Computed values

With vdW-DF-C09, we obtain for MnTe (space group Cmc21) a net moment of 0.00 μB/formula unit. With r2SCANh, we obtain for W₈Ti₈Tl₇NaO₄₀F₈ (space group Cm) a net moment of 0.00 μB/formula unit. With PBEsol, we obtain for NdRu2CP (space group Cmcm) (remark: another spin order may be lower) a net moment of 3.19 μB/formula unit. With r2SCAN, we obtain for Ir₁₉Al₁₄Si₂₈ (iridium aluminum silicide) (space group I4/mmm) a net moment of 0.00 μB/formula unit.